First-principles data

At the DFT (r2SCAN) level, La3ZnAl3Ge2 [P-62m] shows a volume of the conventional unit cell of 207.0 Å³ and a number of atoms in the cell of 9.
According to vdW-DF-cx, 2H beta-GaSe has a volume of the conventional unit cell of 195.1 Å³ and a number of atoms in the cell of 8.
At the DFT (r2SCAN) level, ordered Sn0.25Si0.75 [P3m1] shows a volume of the conventional unit cell (4 atoms) of 93.83 Å³.
At the PET-OMat-S (machine-learned potential) level, GaAl2As3 [P3m1] shows a volume of the conventional unit cell (6 atoms) of 141.8 Å³.
At the OFR2 level, NaGaSSe [I212121] shows a volume of the conventional unit cell of 380.5 Å³ and a number of formula units Z of 4.
At the DFT (r2SCAN) level, Nd2HgO4 [C2/m] shows a volume of the conventional unit cell (28 atoms) of 467.9 Å³.
At the PBE+D3(BJ) level, TaMo3Se8 [Imm2] shows a volume of the conventional unit cell of 481.1 Å³ and a number of formula units Z of 2.
According to revPBE, alpha-Na3AlF6 has a volume of the conventional unit cell (Z = 2) of 260.6 Å³ and a volume per atom of 13.03 Å³.
At the SCAN level, MgYAu2 [P4/mmm] shows a volume of the conventional unit cell of 78.98 Å³ and a number of formula units Z of 1.
At the DFT (r2SCAN) level, CaMgPtGa [C2/m] shows a volume of the conventional unit cell (16 atoms) of 335.7 Å³.
At the rVV10 level, Sn3SSe5 [R3] shows a volume of the conventional unit cell (hexagonal axes, Z = 3) of 714.4 Å³ and a volume per atom of 26.46 Å³.
At the DFT (PBE) level, Mg2CdZnO4 [C2/m] (remark: doubtful: the cell isn't fully relaxed) shows a volume of the conventional unit cell of 175.8 Å³, a number of formula units Z of 2 and a volume per atom of 10.99 Å³.
According to DFT (r2SCAN), ordered Hg0.25Zn0.75Te [Cm] has a volume of the conventional unit cell (16 atoms) of 482.5 Å³ and a volume per atom of 30.16 Å³.
At the DFT (PBEsol) level, GeO2 [Fm-3m] shows a volume of the conventional unit cell (Z = 4) of 108.9 Å³.
At the r2SCAN+rVV10 level, BaLaI5 [P21/m] shows a volume of the conventional unit cell (Z = 2) of 617.8 Å³.
At the r2SCAN+U level, Pb2NpO5 [Immm] shows a volume of the conventional unit cell of 262.4 Å³ and a number of formula units Z of 2.
At the DFT (PBEsol) level, Zr4GaSi [I422] shows a volume of the conventional unit cell (12 atoms) of 231.2 Å³ and a volume per atom of 19.27 Å³.
According to DFT (PBEsol), GaAlP2 [R3m] has a volume of the conventional unit cell (hexagonal axes, 12 atoms) of 243.5 Å³.
At the r2SCAN+rVV10 level, ZnInAsS [R3m] shows a volume of the conventional unit cell (hexagonal axes, Z = 3) of 287.9 Å³.
According to r2SCAN+rVV10, BiSiS3 [Pc] has a volume of the conventional unit cell (20 atoms) of 463.6 Å³.
At the TPSS level, Hf4ZnGaC2 [P-6m2] shows a volume of the conventional unit cell of 129.6 Å³, a number of atoms in the cell of 8 and a volume per atom of 16.20 Å³.
At the r2SCAN+rVV10 level, Ba2AuSb [P4/mmm] shows a volume of the conventional unit cell (4 atoms) of 138.2 Å³.
According to DFT (r2SCAN), Ca8Ir2Sn [C2] has a volume of the conventional unit cell (Z = 2) of 691.9 Å³.
At the DFT (r2SCAN) level, K2Sb4O11 [R-3c] shows a volume of the conventional unit cell (hexagonal axes) of 1253 Å³, a number of atoms in the cell of 102 and a volume per atom of 12.28 Å³.
According to HSEsol, ordered Mg0.8Cd0.2S [I4/m] has a volume of the conventional unit cell (20 atoms) of 355.4 Å³ and a volume per atom of 17.77 Å³.
At the DFT (r2SCAN) level, GdNbO4 [C2/c] shows a volume of the conventional unit cell (Z = 4) of 304.8 Å³.
According to DFT (r2SCAN), rutile TiO2 [P42/mnm] has a volume of the conventional unit cell of 62.41 Å³, a number of atoms in the cell of 6 and a volume per atom of 10.40 Å³.
According to DFT (PBEsol), Au4CuIn2Sn [Pmm2] has a volume of the conventional unit cell (Z = 1) of 154.4 Å³ and a volume per atom of 19.30 Å³.
According to r2SCAN+rVV10, AgScSe2 [R3m] has a volume of the conventional unit cell (hexagonal axes) of 281.0 Å³, a number of atoms in the cell of 12 and a volume per atom of 23.42 Å³.
At the DFT (PBEsol) level, SrCa3Pd4P4 [Pmm2] shows a volume of the conventional unit cell of 238.8 Å³ and a number of formula units Z of 1.
According to DFT (r2SCAN), Li3FeN2 [P-4m2] has a volume of the conventional unit cell (6 atoms) of 54.12 Å³ and a volume per atom of 9.020 Å³.
According to PBEsol0, HfO2 [Pca21] has a volume of the conventional unit cell (Z = 4) of 130.6 Å³ and a volume per atom of 10.88 Å³.